Computed values

r²SCAN gives ScPd4Pt [Cmmm] a plasma frequency of 4.25 eV, a rms Fermi velocity of 3.30 ×10⁵ m/s, a resistivity times mean free path of 11.7 ×10⁻¹⁶ Ω m², a lowest plasma frequency of 4.16 eV, a highest plasma frequency of 4.31 eV and a resistivity times mean free path along best axis of 11.1 ×10⁻¹⁶ Ω m².
r²SCAN predicts that orthorhombic WNbTa [Cmcm] has a plasma frequency of 6.83 eV, a rms Fermi velocity of 5.69 ×10⁵ m/s, a resistivity times mean free path of 6.52 ×10⁻¹⁶ Ω m², a lowest plasma frequency of 5.30 eV, a highest plasma frequency of 7.61 eV and a resistivity times mean free path along best axis of 5.24 ×10⁻¹⁶ Ω m².
r²SCAN predicts that Ag6InGa12 [R-3m] has a plasma frequency of 4.83 eV, a rms Fermi velocity of 7.34 ×10⁵ m/s, a resistivity times mean free path of 16.4 ×10⁻¹⁶ Ω m², a lowest plasma frequency of 4.61 eV, a highest plasma frequency of 5.24 eV and a resistivity times mean free path along best axis of 14.7 ×10⁻¹⁶ Ω m².
r²SCAN gives hexagonal In$_2$HgMg$_3$Gd$_3$ [P$\bar{6}$2m] a plasma frequency of 1.86 eV, a rms Fermi velocity of 2.88 ×10⁵ m/s, a resistivity times mean free path of 44.8 ×10⁻¹⁶ Ω m², a lowest plasma frequency of 1.19 eV, a highest plasma frequency of 2.74 eV and a resistivity times mean free path along best axis of 21.7 ×10⁻¹⁶ Ω m².
r²SCAN gives monoclinic Ga$_3$Nb$_2$Ti$_4$C$_3$ [C2/c] a plasma frequency of 2.70 eV, a rms Fermi velocity of 3.15 ×10⁵ m/s, a resistivity times mean free path of 24.1 ×10⁻¹⁶ Ω m², a lowest plasma frequency of 2.49 eV, a highest plasma frequency of 2.81 eV and a resistivity times mean free path along best axis of 22.8 ×10⁻¹⁶ Ω m².
r²SCAN gives tetragonal Co$_8$La$_3$SrP$_8$ [P4/mmm] a plasma frequency of 3.82 eV, a rms Fermi velocity of 4.09 ×10⁵ m/s, a resistivity times mean free path of 15.1 ×10⁻¹⁶ Ω m², a lowest plasma frequency of 2.69 eV, a highest plasma frequency of 4.27 eV and a resistivity times mean free path along best axis of 12.1 ×10⁻¹⁶ Ω m².
r²SCAN predicts that orthorhombic Au$_4$Mg$_4$Y$_3$ [Immm] has a plasma frequency of 3.98 eV, a rms Fermi velocity of 4.47 ×10⁵ m/s, a resistivity times mean free path of 15.4 ×10⁻¹⁶ Ω m², a lowest plasma frequency of 3.54 eV, a highest plasma frequency of 4.43 eV and a resistivity times mean free path along best axis of 11.0 ×10⁻¹⁶ Ω m².
r²SCAN predicts that Yb2AlGe3 [Pnma] has a plasma frequency of 1.81 eV, a rms Fermi velocity of 2.00 ×10⁵ m/s, a resistivity times mean free path of 32.9 ×10⁻¹⁶ Ω m², a lowest plasma frequency of 1.40 eV, a highest plasma frequency of 2.42 eV and a resistivity times mean free path along best axis of 19.5 ×10⁻¹⁶ Ω m².
r²SCAN gives MoMnFe2 [F-43m] a plasma frequency of 4.71 eV, a rms Fermi velocity of 3.81 ×10⁵ m/s, a resistivity times mean free path of 9.90 ×10⁻¹⁶ Ω m² and a spin polarisation of current of -5 %.
r²SCAN gives orthorhombic AgTh$_3$C [Cmcm] a plasma frequency of 3.34 eV, a rms Fermi velocity of 3.75 ×10⁵ m/s, a resistivity times mean free path of 17.5 ×10⁻¹⁶ Ω m², a lowest plasma frequency of 2.94 eV, a highest plasma frequency of 3.90 eV and a resistivity times mean free path along best axis of 12.3 ×10⁻¹⁶ Ω m².
r2SCAN+rVV10 gives monoclinic MnCuCsSe$_3$ [P2$_1$/m] a plasma frequency of 1.53 eV, a rms Fermi velocity of 2.07 ×10⁵ m/s, a resistivity times mean free path of 52.0 ×10⁻¹⁶ Ω m², a lowest plasma frequency of 0.52 eV, a highest plasma frequency of 2.11 eV and a resistivity times mean free path along best axis of 29.0 ×10⁻¹⁶ Ω m².
r²SCAN gives orthorhombic Cr$_5$MoV$_6$ [Cmmm] a plasma frequency of 5.21 eV, a rms Fermi velocity of 3.62 ×10⁵ m/s, a resistivity times mean free path of 7.32 ×10⁻¹⁶ Ω m², a lowest plasma frequency of 4.75 eV, a highest plasma frequency of 6.01 eV and a resistivity times mean free path along best axis of 5.50 ×10⁻¹⁶ Ω m².
r²SCAN gives rhombohedral Rh$_4$Hf$_2$MgLi [R$\bar{3}$m] a plasma frequency of 4.81 eV, a rms Fermi velocity of 6.37 ×10⁵ m/s, a resistivity times mean free path of 14.7 ×10⁻¹⁶ Ω m², a lowest plasma frequency of 4.79 eV, a highest plasma frequency of 4.82 eV and a resistivity times mean free path along best axis of 14.7 ×10⁻¹⁶ Ω m².
r²SCAN predicts that PdCuZn2 [Pmmn] has a plasma frequency of 7.99 eV, a rms Fermi velocity of 10.5 ×10⁵ m/s, a resistivity times mean free path of 8.46 ×10⁻¹⁶ Ω m², a lowest plasma frequency of 6.70 eV, a highest plasma frequency of 8.92 eV and a resistivity times mean free path along best axis of 7.03 ×10⁻¹⁶ Ω m².
r²SCAN gives monoclinic AuAgCu$_2$ [Cm] a plasma frequency of 8.07 eV, a rms Fermi velocity of 11.1 ×10⁵ m/s, a resistivity times mean free path of 8.61 ×10⁻¹⁶ Ω m², a lowest plasma frequency of 7.97 eV, a highest plasma frequency of 8.19 eV and a resistivity times mean free path along best axis of 8.06 ×10⁻¹⁶ Ω m².
r²SCAN predicts that orthorhombic V$_3$CP [Cmcm] has a plasma frequency of 3.65 eV, a rms Fermi velocity of 2.82 ×10⁵ m/s, a resistivity times mean free path of 11.8 ×10⁻¹⁶ Ω m², a lowest plasma frequency of 2.79 eV, a highest plasma frequency of 4.47 eV and a resistivity times mean free path along best axis of 8.96 ×10⁻¹⁶ Ω m².
r²SCAN predicts that cubic CuPtPdSc [F$\bar{4}$3m] has a plasma frequency of 4.95 eV, a rms Fermi velocity of 5.46 ×10⁵ m/s and a resistivity times mean free path of 11.7 ×10⁻¹⁶ Ω m².
r²SCAN gives La2MgIr5B2 [P4/mbm] a plasma frequency of 3.73 eV, a rms Fermi velocity of 5.21 ×10⁵ m/s, a resistivity times mean free path of 20.2 ×10⁻¹⁶ Ω m², a lowest plasma frequency of 3.03 eV, a highest plasma frequency of 4.03 eV and a resistivity times mean free path along best axis of 18.6 ×10⁻¹⁶ Ω m².
r²SCAN gives cubic CuSe [F$\bar{4}$3m] a plasma frequency of 5.81 eV, a rms Fermi velocity of 5.68 ×10⁵ m/s and a resistivity times mean free path of 8.60 ×10⁻¹⁶ Ω m².
r²SCAN predicts that cubic Ga$_3$RuLa [Pm$\bar{3}$m] has a plasma frequency of 2.96 eV, a rms Fermi velocity of 3.52 ×10⁵ m/s, a resistivity times mean free path of 23.5 ×10⁻¹⁶ Ω m² and a spin polarisation of current of 0.0 %.
r2SCAN+rVV10 gives monoclinic BiLa$_6$As$_2$Te$_3$ [C2/m] a plasma frequency of 2.73 eV, a rms Fermi velocity of 4.69 ×10⁵ m/s, a resistivity times mean free path of 33.1 ×10⁻¹⁶ Ω m², a lowest plasma frequency of 2.35 eV, a highest plasma frequency of 2.94 eV and a resistivity times mean free path along best axis of 29.0 ×10⁻¹⁶ Ω m².
r²SCAN gives hexagonal Ru$_3$Co [P$\bar{6}$m2] a plasma frequency of 7.21 eV, a rms Fermi velocity of 5.67 ×10⁵ m/s, a resistivity times mean free path of 5.62 ×10⁻¹⁶ Ω m², a lowest plasma frequency of 6.93 eV, a highest plasma frequency of 7.34 eV and a resistivity times mean free path along best axis of 5.51 ×10⁻¹⁶ Ω m².
r²SCAN predicts that hexagonal Co$_3$U$_2$Si [P6$_3$/mmc] has a plasma frequency of 2.92 eV, a rms Fermi velocity of 2.41 ×10⁵ m/s, a resistivity times mean free path of 16.3 ×10⁻¹⁶ Ω m², a lowest plasma frequency of 2.25 eV, a highest plasma frequency of 3.94 eV and a resistivity times mean free path along best axis of 10.9 ×10⁻¹⁶ Ω m².
r²SCAN gives cubic AuPtMgSc [F$\bar{4}$3m] a plasma frequency of 7.15 eV, a rms Fermi velocity of 8.71 ×10⁵ m/s and a resistivity times mean free path of 8.56 ×10⁻¹⁶ Ω m².